First-principles data

VRe (Pm-3m) / DFT-r2SCAN / PDOS(E$_{F}$) of vanadium 3d orbitals per eV per atom of V 0.35 / PDOS(E$_{F}$) of rhenium 5d orbitals per eV per atom of Re 0.39
NiZnSn (P4/nmm) / DFT-r2SCAN / PDOS(E$_{F}$) of nickel 3d orbitals per eV per atom of Ni 0.64 / PDOS(E$_{F}$) of zinc 3d orbitals per eV per atom of Zn 0.013 / PDOS(E$_{F}$) of tin 5s orbitals per eV per atom of Sn 0.055 / PDOS(E$_{F}$) of tin 5p orbitals per eV per atom of Sn 0.55
Mg3Pd7P2 (Cmmm) / DFT-r2SCAN / PDOS(E$_{F}$) of palladium 4d orbitals per eV per atom of Pd 0.23 / PDOS(E$_{F}$) of phosphorus 3p orbitals per eV per atom of P 0.56
ScMgIrPt (F-43m) / DFT-r2SCAN / PDOS(E$_{F}$) of scandium 3d orbitals per eV per atom of Sc 0.24 / PDOS(E$_{F}$) of iridium 5d orbitals per eV per atom of Ir 0.19 / PDOS(E$_{F}$) of platinum 5d orbitals per eV per atom of Pt 0.22
La$_{4}$IrAu (P2$_{1}$/m) / DFT-r2SCAN / PDOS(E$_{F}$) of lanthanum 5d orbitals per eV per atom of La 1.20 / PDOS(E$_{F}$) of lanthanum 4f orbitals per eV per atom of La 0.11 / PDOS(E$_{F}$) of iridium 5d orbitals per eV per atom of Ir 0.29 / PDOS(E$_{F}$) of gold 5d orbitals per eV per atom of Au 0.081
La6RuRh2Pd (R3) / DFT-r2SCAN / PDOS(E$_{F}$) of lanthanum 5d orbitals per eV per atom of La 0.55 / PDOS(E$_{F}$) of lanthanum 4f orbitals per eV per atom of La 0.056 / PDOS(E$_{F}$) of ruthenium 4d orbitals per eV per atom of Ru 0.19 / PDOS(E$_{F}$) of rhodium 4d orbitals per eV per atom of Rh 0.13 / PDOS(E$_{F}$) of palladium 4d orbitals per eV per atom of Pd 0.069
ordered Mg$_{1.5}$Zn$_{4.5}$Al (Immm) / DFT-r2SCAN / PDOS(E$_{F}$) of zinc 3d orbitals per eV per atom of Zn 0.007 / PDOS(E$_{F}$) of aluminum 3p orbitals per eV per atom of Al 0.32
La$_{6}$Ag$_{3}$N$_{2}$ (I4/mmm) / DFT-r2SCAN / PDOS(E$_{F}$) of lanthanum 5d orbitals per eV per atom of La 1.34 / PDOS(E$_{F}$) of lanthanum 4f orbitals per eV per atom of La 0.10 / PDOS(E$_{F}$) of silver 4d orbitals per eV per atom of Ag 0.068 / PDOS(E$_{F}$) of nitrogen 2p orbitals per eV per atom of N 0.089
CaLa5Ir4 (C2/m) / DFT-r2SCAN / PDOS(E$_{F}$) of calcium 3d orbitals per eV per atom of Ca 0.21 / PDOS(E$_{F}$) of lanthanum 5d orbitals per eV per atom of La 0.48 / PDOS(E$_{F}$) of lanthanum 4f orbitals per eV per atom of La 0.044 / PDOS(E$_{F}$) of iridium 5d orbitals per eV per atom of Ir 0.17
BaPd2Zn2 (I4/mmm) / DFT-r2SCAN / PDOS(E$_{F}$) of barium 5d orbitals per eV per atom of Ba 0.50 / PDOS(E$_{F}$) of palladium 4d orbitals per eV per atom of Pd 0.20 / PDOS(E$_{F}$) of zinc 3d orbitals per eV per atom of Zn 0.005
LaSc$_{2}$Ni$_{9}$ (R-3m) / DFT-r2SCAN / PDOS(E$_{F}$) of lanthanum 5d orbitals per eV per atom of La 0.47 / PDOS(E$_{F}$) of lanthanum 4f orbitals per eV per atom of La 0.063 / PDOS(E$_{F}$) of scandium 3d orbitals per eV per atom of Sc 0.47 / PDOS(E$_{F}$) of nickel 3d orbitals per eV per atom of Ni 0.76
Hf$_{2}$TlC MAX phase / DFT-r2SCAN / PDOS(E$_{F}$) of hafnium 5d orbitals per eV per atom of Hf 0.36 / PDOS(E$_{F}$) of thallium 6s orbitals per eV per atom of Tl 0.031 / PDOS(E$_{F}$) of thallium 6p orbitals per eV per atom of Tl 0.12 / PDOS(E$_{F}$) of carbon 2p orbitals per eV per atom of C 0.031
HfTaMo (Imma) / DFT-r2SCAN / PDOS(E$_{F}$) of hafnium 5d orbitals per eV per atom of Hf 1.16 / PDOS(E$_{F}$) of tantalum 5d orbitals per eV per atom of Ta 0.84 / PDOS(E$_{F}$) of molybdenum 4d orbitals per eV per atom of Mo 0.52
Mg$_{4}$Hf (I4/mmm) / DFT-r2SCAN / PDOS(E$_{F}$) of hafnium 5d orbitals per eV per atom of Hf 1.28
Nb$_{2}$Rh$_{3}$Zn (P4/mmm) / DFT-r2SCAN / PDOS(E$_{F}$) of niobium 4d orbitals per eV per atom of Nb 1.14 / PDOS(E$_{F}$) of rhodium 4d orbitals per eV per atom of Rh 0.49 / PDOS(E$_{F}$) of zinc 3d orbitals per eV per atom of Zn 0.014
Y$_{2}$GaSb (Cmcm) / r²SCAN+rVV10 / PDOS(E$_{F}$) of yttrium 4d orbitals per eV per atom of Y 0.47 / PDOS(E$_{F}$) of gallium 4s orbitals per eV per atom of Ga 0.003 / PDOS(E$_{F}$) of gallium 4p orbitals per eV per atom of Ga 0.16 / PDOS(E$_{F}$) of antimony 5s orbitals per eV per atom of Sb 0.001 / PDOS(E$_{F}$) of antimony 5p orbitals per eV per atom of Sb 0.074
La$_{3}$PdCu$_{3}$ (Imm2) / DFT-r2SCAN / PDOS(E$_{F}$) of lanthanum 5d orbitals per eV per atom of La 1.08 / PDOS(E$_{F}$) of lanthanum 4f orbitals per eV per atom of La 0.10 / PDOS(E$_{F}$) of palladium 4d orbitals per eV per atom of Pd 0.12 / PDOS(E$_{F}$) of copper 3d orbitals per eV per atom of Cu 0.072
Ti$_{2}$Zn$_{2}$Al$_{7}$ (C2/m) / DFT-r2SCAN / PDOS(E$_{F}$) of titanium 3d orbitals per eV per atom of Ti 0.85 / PDOS(E$_{F}$) of zinc 3d orbitals per eV per atom of Zn 0.014 / PDOS(E$_{F}$) of aluminum 3p orbitals per eV per atom of Al 0.18
TbMg3 (Fm-3m) / DFT-r2SCAN / PDOS(E$_{F}$) of terbium 5d orbitals per eV per atom of Tb 1.07
Rh$_{2}$Zn$_{2}$Al$_{7}$ (C2/m) / DFT-r2SCAN / PDOS(E$_{F}$) of rhodium 4d orbitals per eV per atom of Rh 0.21 / PDOS(E$_{F}$) of zinc 3d orbitals per eV per atom of Zn 0.009 / PDOS(E$_{F}$) of aluminum 3p orbitals per eV per atom of Al 0.17
AgHg$_{2}$GaSe$_{4}$ (I-42m) / r²SCAN+rVV10 / PDOS(E$_{F}$) of silver 4d orbitals per eV per atom of Ag 0.002 / PDOS(E$_{F}$) of mercury 5d orbitals per eV per atom of Hg 0.00 / PDOS(E$_{F}$) of gallium 4s orbitals per eV per atom of Ga 0.00 / PDOS(E$_{F}$) of gallium 4p orbitals per eV per atom of Ga 0.00 / PDOS(E$_{F}$) of selenium 4p orbitals per eV per atom of Se 0.003
La3Ga2Si4 (C2/m) / DFT-r2SCAN / PDOS(E$_{F}$) of lanthanum 5d orbitals per eV per atom of La 0.47 / PDOS(E$_{F}$) of lanthanum 4f orbitals per eV per atom of La 0.18 / PDOS(E$_{F}$) of gallium 4s orbitals per eV per atom of Ga 0.074 / PDOS(E$_{F}$) of gallium 4p orbitals per eV per atom of Ga 0.27 / PDOS(E$_{F}$) of silicon 3p orbitals per eV per atom of Si 0.23
Ir$_{2}$Zn$_{6}$Ga (C2/m) / DFT-r2SCAN / PDOS(E$_{F}$) of iridium 5d orbitals per eV per atom of Ir 0.49 / PDOS(E$_{F}$) of zinc 3d orbitals per eV per atom of Zn 0.009 / PDOS(E$_{F}$) of gallium 4s orbitals per eV per atom of Ga 0.078 / PDOS(E$_{F}$) of gallium 4p orbitals per eV per atom of Ga 0.26
Er$_{2}$Cr$_{2}$C$_{3}$ (C2/m) / DFT-r2SCAN / PDOS(E$_{F}$) of erbium 5d orbitals per eV per atom of Er 0.26 / PDOS(E$_{F}$) of chromium 3d orbitals per eV per atom of Cr 0.86 / PDOS(E$_{F}$) of carbon 2p orbitals per eV per atom of C 0.080
Sc$_{3}$Zr$_{3}$MnBi$_{2}$ (P-62m) / DFT-r2SCAN / PDOS(E$_{F}$) of scandium 3d orbitals per eV per atom of Sc 1.10 / PDOS(E$_{F}$) of zirconium 4d orbitals per eV per atom of Zr 1.18 / PDOS(E$_{F}$) of manganese 3d orbitals per eV per atom of Mn 0.41 / PDOS(E$_{F}$) of bismuth 6s orbitals per eV per atom of Bi 0.008 / PDOS(E$_{F}$) of bismuth 6p orbitals per eV per atom of Bi 0.18
Ni$_{9}$InSb$_{2}$ (P4/mmm) / DFT-r2SCAN / PDOS(E$_{F}$) of nickel 3d orbitals per eV per atom of Ni 0.39 / PDOS(E$_{F}$) of indium 5s orbitals per eV per atom of In 0.005 / PDOS(E$_{F}$) of indium 5p orbitals per eV per atom of In 0.097 / PDOS(E$_{F}$) of antimony 5s orbitals per eV per atom of Sb 0.005 / PDOS(E$_{F}$) of antimony 5p orbitals per eV per atom of Sb 0.25
Ta$_{3}$Nb$_{4}$Mo (P4/mmm) / DFT-r2SCAN / PDOS(E$_{F}$) of tantalum 5d orbitals per eV per atom of Ta 1.08 / PDOS(E$_{F}$) of niobium 4d orbitals per eV per atom of Nb 1.01 / PDOS(E$_{F}$) of molybdenum 4d orbitals per eV per atom of Mo 0.78
YbAu3 (Pmmn) / DFT-r2SCAN / PDOS(E$_{F}$) of ytterbium 5d orbitals per eV per atom of Yb 0.46 / PDOS(E$_{F}$) of ytterbium 4f orbitals per eV per atom of Yb 3.66 / PDOS(E$_{F}$) of gold 5d orbitals per eV per atom of Au 0.069
Ta$_{3}$Mn$_{8}$Ga (P3m1) / DFT-r2SCAN / PDOS(E$_{F}$) of tantalum 5d orbitals per eV per atom of Ta 0.59 / PDOS(E$_{F}$) of manganese 3d orbitals per eV per atom of Mn 0.53 / PDOS(E$_{F}$) of gallium 4s orbitals per eV per atom of Ga 0.022 / PDOS(E$_{F}$) of gallium 4p orbitals per eV per atom of Ga 0.12
La$_{4}$CoSnBi (Cmcm) / DFT-r2SCAN / PDOS(E$_{F}$) of lanthanum 5d orbitals per eV per atom of La 0.56 / PDOS(E$_{F}$) of lanthanum 4f orbitals per eV per atom of La 0.078 / PDOS(E$_{F}$) of cobalt 3d orbitals per eV per atom of Co 0.24 / PDOS(E$_{F}$) of tin 5s orbitals per eV per atom of Sn 0.006 / PDOS(E$_{F}$) of tin 5p orbitals per eV per atom of Sn 0.13 / PDOS(E$_{F}$) of bismuth 6s orbitals per eV per atom of Bi 0.005
Mg$_{8}$Sb (I4/mmm) / DFT-r2SCAN / PDOS(E$_{F}$) of antimony 5s orbitals per eV per atom of Sb 0.034 / PDOS(E$_{F}$) of antimony 5p orbitals per eV per atom of Sb 0.24
LaFe$_{2}$Al$_{2}$B (P4/mmm) / DFT-r2SCAN / PDOS(E$_{F}$) of lanthanum 5d orbitals per eV per atom of La 0.69 / PDOS(E$_{F}$) of lanthanum 4f orbitals per eV per atom of La 0.039 / PDOS(E$_{F}$) of iron 3d orbitals per eV per atom of Fe 0.46 / PDOS(E$_{F}$) of aluminum 3p orbitals per eV per atom of Al 0.17 / PDOS(E$_{F}$) of boron 2p orbitals per eV per atom of B 0.067